{"compound": "aluminum selenide (Al₂Se₃)", "space_group": "Cc, #9", "system": "-2% biaxial strain in the (001) plane", "method": "DFT-PBEsol", "wavenumber of the lowest-lying optical phonon at the Brillouin zone centre (negative if imaginary) [1/cm]": 49.39, "average ε_∞": 6.570, "mean long-wavelength refractive index": 2.563}
{"compound": "Ca₆N₂Te₃", "space_group": "R3̄c, #167", "method": "r²SCAN+rVV10", "remark": "without LO-TO splitting", "highest Γ-point phonon frequency [1/cm]": 521}
{"compound": "CaIr₂GaSi", "space_group": "I4mm, #107", "method": "DFT-r2SCAN", "shear modulus G [GPa]": 73, "Young's modulus of elasticity [GPa]": 186}
{"compound": "CsYIn₂Cl₆", "space_group": "R3, #146", "method": "r²SCAN+rVV10", "distance to the convex hull [meV atom⁻¹]": 73, "cohesive energy (E_coh) [eV per atom]": 3.76, "crystal density [g/cm3]": 3.35}
{"compound": "ordered Hg₀.₅Zn₀.₅Se", "space_group": "I4̄2d, #122", "system": "at 4.5 GPa", "method": "HISS", "theoretical lowest direct band-gap energy E_dir [eV]": 1.553}
{"compound": "Ni₄SnAs₃", "space_group": "Imm2, #44", "method": "DFT-r2SCAN", "elastic constant C44 [GPa]": 76.3, "elastic constant C55 [GPa]": 41.4, "elastic constant C66 [GPa]": 72.4}
{"compound": "Y₄Ir₃Ag", "space_group": "P4/mmm, #123", "method": "DFT-r2SCAN", "average net Bader charge per Y atom [e]": 1.68, "average net Bader charge per Ir atom [e]": -1.90, "average net Bader charge per Ag atom [e]": -1.01}
{"compound": "BaNbF₇", "space_group": "Pa3̄, #205", "method": "DFT-r2SCAN", "minimum Nb–F interatomic distance [Å]": 1.92, "minimum Ba–F interatomic distance [Å]": 2.73}
{"compound": "Hf₄C₂Se", "space_group": "R3̄m, #166", "method": "DFT-r2SCAN", "free-carrier plasma energy without interband screening [eV]": 2.42, "lowest bare plasma energy over all polarisations [eV]": 1.07, "energy of the lowest plasmon mode [eV]": 20.12, "solar absorptivity of the opaque material [%]": 51, "VLT (10 nm film) [%]": 35, "spectral width of the hyperbolic regime [eV]": 0.11}
{"compound": "Hf₃Fe₂Rh", "space_group": "P4/mmm, #123", "method": "DFT-r2SCAN", "bulk resistivity times mean free path along the axis where the product is largest [×10⁻¹⁶ Ω m²]": 14.5, "spin polarization of the current [%]": 56}
{"compound": "delafossite LuAgO2", "space_group": "R-3m", "system": "(0001) surface, ending in half a plane of Ag over O, from the bulk band edges", "method": "DFT-HSE06", "E_vac − E_VBM [eV]": 4.64}
{"compound": "Ca₂NiZn", "space_group": "R3m, #160", "method": "r²SCAN+rVV10", "volume per atom [Å³ per atom]": 26.3}